Calculated properties

Measurements on La2Se3 (cubic, I-43d) find a density of 6.15 g/cm³ (theoretical density). lanthanum sesquiselenide (La2Se3) [P21/m] was studied in GGA-PBEsol, where its lattice constant a equals 8.247 Å, its lattice constant b equals 4.222 Å, its lattice constant c equals 8.423 Å, its density equals 5.836 g/cm³, its mean distance to the nearest neighbour equals 2.930 Å and its β of the conventional cell equals 92.83 °. ScAmB2O6 [R-3] was studied in r²SCAN, where its field gradient Vzz (Sc) equals -1.74 ×10²¹ V/m², its field gradient's asymmetry (Sc) equals 0.14, its quadrupole coupling size (Sc) equals 9.24 MHz, its highest NQR line (Sc) equals 1.98 MHz, its field gradient Vzz (B) equals 2.72 ×10²¹ V/m² and its field gradient's asymmetry (B) equals 0.01. C8H8N2O [P-1] was studied in HSE, where its theoretical band gap equals 3.44 eV. half-Heusler NiHoSb (at T = 300 K) was studied in r²SCAN, where its frequency below which heat is carried in 100 nm grains (50%) equals 85 cm-1 and its frequency below which heat is carried in 100 nm grains (90%) equals 147 cm-1. amorphous Zn36In32Sn32 oxide was studied in r2SCAN+rVV10 (remark: a learned potential made the glass), where its density equals 6.580 g/cm³, its Young's modulus equals 113.854 GPa, its mean coordination of the cations equals 5.324, its mean bond length equals 2.084 Å and its formation energy equals -1.718 eV/atom. Within r2SCAN with spin–orbit coupling, GaSbS3 [Pnma] is found to have a undoped conductivity over relaxation time (a, 900 K) of 0.00033 ×10¹⁸ per Ω m s, a undoped conductivity over relaxation time (b, 900 K) of 0.00056 ×10¹⁸ per Ω m s and a undoped conductivity over relaxation time (c, 900 K) of 0.00026 ×10¹⁸ per Ω m s. Within r2SCAN+rVV10, TcRb3Cl7 [Cm] is found to have an electron density of states mass of 22 m_e, an effective density of conduction states at 300 K of 2.5e+21 per cm³, a distance to the next conduction band of its spin of 0.00 eV, a hole mass of 20 m_e, a hole density of states mass of 11 m_e and an effective density of valence states at 300 K of 9.3e+20 per cm³. the junction between indium phosphide and In0.625Ga0.375As0.125P0.875 grown on InP(001) was studied in HSE06 with spin–orbit coupling, where its electron barrier from the first layer into the second equals 0.0295 eV, its hole barrier from the first layer into the second equals -0.181 eV, its theoretical first layer's gap equals 1.38 eV and its theoretical second layer's gap equals 1.23 eV.